DFT results

| Formula | Symmetry | Functional | Result |
|---|---|---|---|
| Zr4LiC2Bi | P-6m2 | MACE-MPA-0 (machine-learned potential) | volume of the conventional unit cell (8 atoms) 148.1 Å³ |
| tetragonal Ag10Zn2AsP | #139 | GGA-PBEsol | volume of the conventional unit cell (28 atoms) 481.7 Å³ |
| cubic BNbO4 | #216 | r2SCAN+D3(BJ)-ATM | volume of the conventional unit cell (Z = 4) 437.3 Å³; volume per atom 18.22 Å³ |
| orthorhombic Sr2PdO3 (strontium palladium oxide) | #71 | GGA-PBE | volume of the conventional unit cell (Z = 2) 186.3 Å³ |
| Y3Ag3SnS8 | R-3m | r²SCAN | volume of the conventional unit cell (hexagonal axes, 45 atoms) 1017 Å³ |
| rhombohedral FeNi5O8 (iron nickel oxide) | #166 | PBE+U | volume of the conventional unit cell (hexagonal axes) 436.8 Å³; number of formula units Z 3 |
| Li2CdSiTe4 | I-42m | HSE | volume of the conventional unit cell (16 atoms) 487.3 Å³; volume per atom 30.46 Å³ |
| monoclinic GdIn7Se19S | #4 | r2SCAN+rVV10 | volume of the conventional unit cell (Z = 2) 1587 Å³ |
| Nb6MoRu | I4/mmm | GGA-PBEsol | volume of the conventional unit cell 266.1 Å³; number of formula units Z 2 |
| Ti3CuN | Cmcm | GGA-PBEsol | volume of the conventional unit cell 255.6 Å³; number of atoms in the cell 20; volume per atom 12.78 Å³ |
| orthorhombic TaCuGe (tantalum copper germanide) | #62 | r2SCAN+SOC | volume of the conventional unit cell 174.8 Å³; number of atoms in the cell 12 |
| monoclinic Au6Zn5Al intermetallic | #12 | r²SCAN | volume of the conventional unit cell (24 atoms) 376.3 Å³; volume per atom 15.68 Å³ |